First-principles data

PBEsol run on SnSi3 in P-4m2, no. 115, under 1 GPa (remark: doubtful: the gap is so narrow that the bands may be crossed or inverted) finished: calculated band gap Eg = 0.07 eV
r2SCAN run on Ag2MgBa in Pmmn, no. 59 finished: L* = 86, CIELAB a* (+ red, − green) = 1, yellowness (b*) = 5, CIELAB chroma C* = 5
r2SCAN run on NpScRa2O6 in Fm-3m, no. 225 finished: E_hull = 0.0 meV atom⁻¹, cohesive energy = 6.24 eV per atom, theoretical density = 8.75 g/cc, E_form (SOC) = -3.422 eV per atom
r2SCAN run on AlV12Ge3 in Pmmm, no. 47 finished: formation energy per atom = -0.33 eV per atom
the study of a defect (r²SCAN+rVV10, against HSE06's band edges) run on InMg2AgSe4 in Cm, no. 8, Cu(i) finished: defect formation energy at mid-gap under the most favorable growth conditions = 0.84 eV, energy to form the interstitial from its elemental reservoir at a mid-gap Fermi level = 0.69 eV
r²SCAN+rVV10 run on PbKSb in P63mc, no. 186 finished: valence-band hole effective mass within the ab plane = 0.43 mₑ, effective mass of holes in the c direction = 0.26 mₑ
HSE06+SOC run on CuGe2P3 in Cc, no. 9, electron transport finished: max. power factor/τ (T = 300 K) = 9.5 ×10¹⁰ W/(m K² s), max. power factor/τ (T = 600 K) = 37 ×10¹⁰ W/(m K² s), max. power factor/τ (T = 900 K) = 73 ×10¹⁰ W/(m K² s)
r2SCAN run on Ga2NbHf in Amm2, no. 38 finished: Hf 5d electron count per atom (filled states) = 3.0, centre of gravity of the occupied Hf 5d states with respect to the Fermi energy = -1.99 eV, Nb 4d electron count per atom (filled states) = 4.3, centre of gravity of the occupied Nb 4d states with respect to the Fermi energy = -1.73 eV, Ga 4s electron count per atom (filled states) = 1.0, centre of gravity of the occupied Ga 4s states with respect to the Fermi energy = -7.10 eV
r2SCAN run on Ir2Ba3Si4 in C2/m, no. 12 finished: imaginary part of the interband dielectric function at 0.5 eV = 58, imaginary part of the interband dielectric function at 0.75 eV = 32, imaginary part of the interband dielectric function at 1 eV = 22, imaginary part of the interband dielectric function at 1.25 eV = 14, imaginary part of the interband dielectric function at 1.5 eV = 12, imaginary part of the interband dielectric function at 2 eV = 7.6
HISS run on InAlCu4S6 in Cm, no. 8, ε = +2% along [001], all other strain components zero finished: electronic DOS in a window of about ±0.4 eV centered on the Fermi energy = 0.384 states/eV per atom, energy relative to the unstrained structure = 2.777 meV atom⁻¹, uniaxial stress (+ tensile, − compressive) = 2.340 GPa
PBEsol+DMFT at 600 K run on V3ZnO8 in Iba2, no. 45 finished: share of the density of states projected onto magnetic ions at the poorer gap edge in dynamical mean-field theory (0 if there is no gap or a wide band sets it) = 23 %
r2SCAN run on Au5PtSr6 in Cmmm, no. 65 finished: average net Bader charge per Sr atom = 1.36 e, average net Bader charge per Pt atom = -1.65 e, average net Bader charge per Au atom = -1.30 e
HSE06+SOC run on CsMgF3 in Pm-3m, holes finished: thermopower at 600 K for a doping level of 1e+18 cm⁻³ = 816 uV/K, thermopower at 600 K for a doping level of 1e+19 cm⁻³ = 618 uV/K, thermopower at 600 K for a doping level of 1e+20 cm⁻³ = 421 uV/K, thermopower at 600 K for a doping level of 1e+21 cm⁻³ = 231 uV/K
HSE06+D3(BJ) run on Mo3WSe8 in P-6m2, no. 187 finished: calculated lowest direct bandgap = 1.750 eV
r2SCAN run on ErAu2 on GaN(0001) finished: specific interface energy γi = 1.06 J m⁻²
PBEsol run on Ga2Co2Ge in P-3m1, no. 164 finished: lowest zone-center optical phonon frequency (negative if imaginary) = 143.4 cm^-1